Electrons in glaserite-type K3Na(SeO4)2 [P-3m1] was studied in r2SCAN+SOC, where its 300 K Seebeck coefficient when doped to 1e+18 carriers per cubic centimeter equals -420 μV/K, its 300 K Seebeck coefficient when doped to 1e+19 carriers per cubic centimeter equals -228 μV/K and its 300 K Seebeck coefficient when doped to 1e+20 carriers per cubic centimeter equals -77 μV/K.
The Si<sub>Al</sub> defect in ordered CuIn<sub>0.5</sub>Al<sub>0.5</sub>Te<sub>2</sub> [I-4, tetragonal] was studied in r2SCAN+rVV10 with HSE06 band edges, where its zero-phonon line for hole capture in charge state 0 equals 1.15 eV, its d<sub>FC</sub> (hole capture, initial charge state 0) equals 0.20 eV, its mean phonon energy ħω for hole capture at q = 0 equals 15 meV, its Huang–Rhys factor (lower bound) for hole capture in the 0 charge state equals 13.1, its classical nonradiative hole-trapping barrier (defect charge 0 before capture) equals 1.11 eV and its luminescence peak if a centre of charge 0 captures a hole radiatively equals 0.95 eV.
Within r2SCAN with HSE06 band edges, the Sb<sub>Sn</sub> defect in chalcopyrite-type ZnSnP<sub>2</sub> is found to have a luminescence band width at 300 K for capture of a hole by the defect with charge 0 of 0.24 eV.
BaYAgF6 [P-31c] was studied in DFT (r2SCAN), where its electron Fröhlich parameter α<sub>e</sub> equals 6.81 and its ⟨ħω_LO⟩ equals 29 meV.